First-principles data

At the r2SCAN+rVV10 level, Ga2BiSb [I-42d] shows a field gradient Vzz (Ga) of 1.09 ×10²¹ V/m², a field gradient's asymmetry (Ga) of 0.94, a quadrupole coupling size (Ga) of 4.52 MHz, a highest NQR line (Ga) of 2.57 MHz, a field gradient Vzz (Bi) of -0.19 ×10²¹ V/m² and a field gradient's asymmetry (Bi) of 0.00.
At the r2SCAN+rVV10 level, C10H12CdCl2CuN4O7 [P-1] shows a field gradient Vzz (Cu) of -12.0 ×10²¹ V/m², a field gradient's asymmetry (Cu) of 0.34, a quadrupole coupling size (Cu) of 63.7 MHz, a highest NQR line (Cu) of 32.5 MHz, a field gradient Vzz (Cd) of 1.76 ×10²¹ V/m² and a field gradient's asymmetry (Cd) of 0.85.
At the r²SCAN level, Dy3NS3 [Pnma] shows a field gradient Vzz (N) of 1.12 ×10²¹ V/m², a field gradient's asymmetry (N) of 0.82, a quadrupole coupling size (N) of 0.555 MHz and a highest NQR line (N) of 0.530 MHz.
According to r2SCAN+rVV10, Rb2TiBr2Cl4 [I4/mmm] has a field gradient Vzz (Rb) of 0.69 ×10²¹ V/m², a field gradient's asymmetry (Rb) of 0.00, a quadrupole coupling size (Rb) of 2.22 MHz, a highest NQR line (Rb) of 1.11 MHz, a field gradient Vzz (Ti) of 2.04 ×10²¹ V/m² and a field gradient's asymmetry (Ti) of 0.00.
At the r2SCAN+rVV10 level, Cs2AgTaS4 [Fddd] shows a field gradient Vzz (Ta) of -3.33 ×10²¹ V/m², a field gradient's asymmetry (Ta) of 0.26, a quadrupole coupling size (Ta) of 255 MHz, a highest NQR line (Ta) of 54.4 MHz, a field gradient Vzz (S) of 4.61 ×10²¹ V/m² and a field gradient's asymmetry (S) of 0.29.
At the r²SCAN level, Ba3Ta2N5F2 [I4/mmm] shows a field gradient Vzz (Ta) of 45.2 ×10²¹ V/m², a field gradient's asymmetry (Ta) of 0.00, a quadrupole coupling size (Ta) of 3466 MHz, a highest NQR line (Ta) of 743 MHz, a field gradient Vzz (F) of -0.28 ×10²¹ V/m² and a field gradient's asymmetry (F) of 0.00.
At the r²SCAN level, Ca2Pt4Ge3P [P-4m2] shows a field gradient Vzz (Ca) of -0.38 ×10²¹ V/m², a field gradient's asymmetry (Ca) of 0.13, a quadrupole coupling size (Ca) of 0.374 MHz, a highest NQR line (Ca) of 0.080 MHz, a field gradient Vzz (P) of -3.34 ×10²¹ V/m² and a field gradient's asymmetry (P) of 0.00.
At the r2SCAN+rVV10 level, OsBr5Cl [P-1] shows a field gradient Vzz (Cl) of 15.7 ×10²¹ V/m², a field gradient's asymmetry (Cl) of 0.49, a quadrupole coupling size (Cl) of 31.0 MHz and a highest NQR line (Cl) of 16.1 MHz.
According to r²SCAN, LiNpRh2 [P4/mmm] has a field gradient Vzz (Li) of -0.22 ×10²¹ V/m², a field gradient's asymmetry (Li) of 0.01, a quadrupole coupling size (Li) of 0.210 MHz, a highest NQR line (Li) of 0.105 MHz, a field gradient Vzz (Rh) of -12.5 ×10²¹ V/m² and a field gradient's asymmetry (Rh) of 0.04.
According to r²SCAN, BaZnIn2Sn [I4mm] has a field gradient Vzz (Ba) of 3.81 ×10²¹ V/m², a field gradient's asymmetry (Ba) of 0.00, a quadrupole coupling size (Ba) of 21.7 MHz, a highest NQR line (Ba) of 10.9 MHz, a field gradient Vzz (Zn) of -0.14 ×10²¹ V/m² and a field gradient's asymmetry (Zn) of 0.00.
According to r²SCAN, Y3ZrZn4 [P4/mmm] has a field gradient Vzz (Zr) of 4.70 ×10²¹ V/m², a field gradient's asymmetry (Zr) of 0.00, a quadrupole coupling size (Zr) of 20.0 MHz and a highest NQR line (Zr) of 6.00 MHz.
According to r2SCAN+U, Ni2GeF8 [C2/m] has a field gradient Vzz (Ni) of -3.62 ×10²¹ V/m², a field gradient's asymmetry (Ni) of 0.78, a quadrupole coupling size (Ni) of 14.2 MHz, a highest NQR line (Ni) of 7.78 MHz, a field gradient Vzz (Ge) of 2.62 ×10²¹ V/m² and a field gradient's asymmetry (Ge) of 0.42.
According to r2SCAN+U, Cu3TaNbO8 [P1] has a field gradient Vzz (Ta) of 17.9 ×10²¹ V/m², a field gradient's asymmetry (Ta) of 0.40, a quadrupole coupling size (Ta) of 1369 MHz, a highest NQR line (Ta) of 288 MHz, a field gradient Vzz (Nb) of 7.52 ×10²¹ V/m² and a field gradient's asymmetry (Nb) of 0.56.
At the r²SCAN level, FeNi2Cu [P4/mmm] shows a field gradient Vzz (Fe) of 1.79 ×10²¹ V/m², a field gradient's asymmetry (Fe) of 0.00, a field gradient Vzz (Ni) of 1.09 ×10²¹ V/m², a field gradient's asymmetry (Ni) of 0.00, a quadrupole coupling size (Ni) of 4.26 MHz and a highest NQR line (Ni) of 2.13 MHz.
According to r2SCAN+rVV10, CsTeS2 [P2/c] has a field gradient Vzz (Cs) of 5.58 ×10²¹ V/m², a field gradient's asymmetry (Cs) of 0.33, a quadrupole coupling size (Cs) of 0.463 MHz, a highest NQR line (Cs) of 0.098 MHz, a field gradient Vzz (Te) of -40.3 ×10²¹ V/m² and a field gradient's asymmetry (Te) of 0.94.
According to r²SCAN, YMg4Ag2 [Cmmm] has a field gradient Vzz (Y) of 3.08 ×10²¹ V/m², a field gradient's asymmetry (Y) of 0.05, a field gradient Vzz (Ag) of -4.09 ×10²¹ V/m² and a field gradient's asymmetry (Ag) of 0.01.
According to r²SCAN, TiPd3In2 [Cmmm] has a field gradient Vzz (Ti) of -1.02 ×10²¹ V/m², a field gradient's asymmetry (Ti) of 0.97, a quadrupole coupling size (Ti) of 6.09 MHz and a highest NQR line (Ti) of 1.17 MHz.
At the r2SCAN+rVV10 level, C10H10Cl4N6Zn [Cmc21] shows a field gradient Vzz (Zn) of 3.15 ×10²¹ V/m², a field gradient's asymmetry (Zn) of 0.48, a quadrupole coupling size (Zn) of 9.29 MHz and a highest NQR line (Zn) of 2.67 MHz.
At the r²SCAN level, Sc2Cu2Bi [P4/mbm] shows a field gradient Vzz (Sc) of -4.20 ×10²¹ V/m², a field gradient's asymmetry (Sc) of 0.20, a quadrupole coupling size (Sc) of 22.3 MHz, a highest NQR line (Sc) of 4.77 MHz, a field gradient Vzz (Cu) of 3.63 ×10²¹ V/m² and a field gradient's asymmetry (Cu) of 0.07.
At the r²SCAN level, Ba2Mg4InSn3 [P-4m2] shows a field gradient Vzz (Ba) of 3.90 ×10²¹ V/m², a field gradient's asymmetry (Ba) of 0.44, a quadrupole coupling size (Ba) of 22.2 MHz, a highest NQR line (Ba) of 11.5 MHz, a field gradient Vzz (In) of -19.7 ×10²¹ V/m² and a field gradient's asymmetry (In) of 0.00.
According to r²SCAN, La11Co4Ga9 [Cmmm] has a field gradient Vzz (Co) of 8.78 ×10²¹ V/m², a field gradient's asymmetry (Co) of 0.66, a quadrupole coupling size (Co) of 89.2 MHz and a highest NQR line (Co) of 18.2 MHz.
According to r²SCAN, Y2IrO6 [P21/c] has a field gradient Vzz (Y) of -8.33 ×10²¹ V/m² and a field gradient's asymmetry (Y) of 0.81.
At the r²SCAN level, Nb4Ru5In [P4/mmm] shows a field gradient Vzz (In) of -4.82 ×10²¹ V/m², a field gradient's asymmetry (In) of 0.00, a quadrupole coupling size (In) of 89.9 MHz and a highest NQR line (In) of 15.0 MHz.
At the r²SCAN level, V4GeC2As [P-6m2] shows a field gradient Vzz (Ge) of -17.1 ×10²¹ V/m², a field gradient's asymmetry (Ge) of 0.00, a quadrupole coupling size (Ge) of 81.0 MHz, a highest NQR line (Ge) of 13.5 MHz, a field gradient Vzz (C) of 0.19 ×10²¹ V/m² and a field gradient's asymmetry (C) of 0.00.